First-principles data

crystal & space group & functional & result \\
\hline
ScS$_2$ & C2/m, #12 & DFT (PBEsol) & cell volume V 227.4 Å³; number of atoms in the cell 12 \\
MnIrPtAl & F$\bar{4}$3m, #216 & DFT (r2SCAN) & cell volume V (Z = 4) 226.7 Å³ \\
PuGaSn & P6/mmm, #191 & SevenNet-0 (machine-learned potential) & cell volume V 138.6 Å³; number of formula units Z 2 \\
TiNi$_2$Si$_2$ & Fmmm, #69 & hybrid DFT (HSE06) & cell volume V 252.6 Å³; number of atoms in the cell 20; volume per atom 12.63 Å³ \\